Calculated properties

At the PBEsol level, PbTi2SnO6 (Pmm2) shows a total magnetic moment per atom of 0.00 Bohr magnetons per atom. At the r2SCAN level, orthorhombic Na2RbBN2 (Immm) shows a total magnetic moment per atom of 0.00 Bohr magnetons per atom. At the r2SCAN level, rhombohedral NiK2O2 (R-3m) shows a total magnetic moment per atom of 0.00 Bohr magnetons per atom. According to r2SCAN, tetragonal NbLaO4 (I41/amd) has a total magnetic moment per atom of 0.00 Bohr magnetons per atom. At the r2SCAN+U+rVV10 level, monoclinic CrCl2·2H2O (C2/m) shows a total magnetic moment per atom of 0.00 Bohr magnetons per atom. At the r2SCAN level, α-AgGaO2 (R-3m) shows a total magnetic moment per atom of 0.00 Bohr magnetons per atom. According to r2SCAN+rVV10, cubic TcAg2Cl6 (Fm-3m) has a total magnetic moment per atom of 0.00 Bohr magnetons per atom. At the PBE level, cubic Fe4HfSc (F-43m) shows a total magnetic moment per atom of 1.01 Bohr magnetons per atom. At the PBE level, WMoC2 (P63/mmc) shows a total magnetic moment per atom of 0.00 Bohr magnetons per atom. At the r2SCAN+rVV10 level, tetragonal Ag2BaO4 (P42/mmc) shows a total magnetic moment per atom of 0.00 Bohr magnetons per atom. According to r2SCAN, elpasolite YNaCs2Br6 (Fm-3m) has a total magnetic moment per atom of 0.00 Bohr magnetons per atom. According to PBE, Li2Mn3V2Cl12 (C2/m) has a total magnetic moment per atom of 0.47 Bohr magnetons per atom. According to r2SCAN, tetragonal FeSr2O3Cl (P4/nmm) has a total magnetic moment per atom of 0.00 Bohr magnetons per atom. According to r2SCAN+rVV10, orthorhombic Cs5SiP3 (Pnma) has a total magnetic moment per atom of 0.00 Bohr magnetons per atom. At the r2SCAN level, orthorhombic BiZr4Y (Cmcm) shows a total magnetic moment per atom of 0.00 Bohr magnetons per atom. According to r2SCAN+rVV10, triclinic VSr2SeS4 (P-1) has a total magnetic moment per atom of 0.00 Bohr magnetons per atom. At the r2SCAN+rVV10 level, monoclinic CuAc2CsSe4 (P21/m) shows a total magnetic moment per atom of 0.00 Bohr magnetons per atom. At the r2SCAN level, orthorhombic AlLa3P (Cmcm) shows a total magnetic moment per atom of 0.23 Bohr magnetons per atom. According to r2SCAN, tetragonal Al3GaFe2 (P4mm) has a total magnetic moment per atom of 0.00 Bohr magnetons per atom. At the r2SCAN+rVV10 level, orthorhombic PtMg2K (Cmcm) shows a total magnetic moment per atom of 0.00 Bohr magnetons per atom. At the r2SCAN level, TiAu4ZnGa2 (P4/mmm) shows a total magnetic moment per atom of 0.00 Bohr magnetons per atom. At the r2SCAN level, triclinic SnNa2Ge2O7 (P-1) shows a total magnetic moment per atom of 0.00 Bohr magnetons per atom. According to PBE, half-Heusler ScNiSb (F-43m) has a total magnetic moment per atom of 0.00 Bohr magnetons per atom. At the r2SCAN level, tetragonal Pt3Na4 (P4/mmm) shows a total magnetic moment per atom of 0.00 Bohr magnetons per atom.